Simulation summary

- monoclinic Ba2NaNpO6 (C2/m): r²SCAN mh* along b 2.9 m_0, hole eff. mass (5° from c) 3.8 m_0, effective hole mass along a direction tilted 5° from the normal to the b–c plane 15 m_0
- Ag4Mn3O8 (R32): r2SCAN+U mh (∥ ab) 4.5 m_0, effective hole mass along the crystallographic c axis 2.9 m_0
- C10H9BrN2O3 (P-1): r2SCAN+rVV10 hole mass mh at 8 degrees from [10−1] 1.7 m_0, mh* (13° from b) 3.3 m_0
- Sr2CuO2Cl (R-3m): r²SCAN mh (∥ ab) 12 m_0
- tetragonal HIRa (P4/nmm): r2SCAN+rVV10 mh (∥ ab) 1.4 m_0, effective hole mass along the crystallographic c axis 0.50 m_0
- Sr6PN2I3 (C2/m): r2SCAN+rVV10 effective hole mass along a direction 6° from the a axis 6.5 m_0, mh* along b 6.8 m_0, hole effective mass at 6° from the c* axis 44 m_0
- monoclinic CeK2N4Np (P2/m): r²SCAN effective hole mass along a direction 14° from the a axis 1.5 m_0, mh* along b 4.4 m_0, hole effective mass at 14° from the c* axis 7.0 m_0
- monoclinic ordered Sn0.25Ge0.75S (Pm): r2SCAN+rVV10 hole mass mh at 3 degrees from [10−1] 2.5 m_0, effective mass of holes in the plane normal to that direction 0.68 m_0